First-principles data

According to DFT (r2SCAN), Pt₂NbGe (Pmma) has an electric field gradient V_zz at Nb of -3.81 ×10²¹ V/m², an EFG asymmetry parameter η at the Nb site of 0.44, a Nb quadrupolar coupling constant C_Q (absolute value) of 29.5 MHz, a Nb NQR frequency ν_NQR (highest line) of 4.84 MHz, an electric field gradient V_zz at Ge of -9.56 ×10²¹ V/m² and an EFG asymmetry parameter η at the Ge site of 0.24.

According to r2SCAN+rVV10, K₂LiMgCl₅ (Cmc2₁) has an electric field gradient V_zz at Li of 0.124 ×10²¹ V/m², an EFG asymmetry parameter η at the Li site of 0.74, a Li quadrupolar coupling constant C_Q (absolute value) of 0.120 MHz, a Li NQR frequency ν_NQR (highest line) of 0.065 MHz, an electric field gradient V_zz at Mg of -1.20 ×10²¹ V/m² and an EFG asymmetry parameter η at the Mg site of 0.56.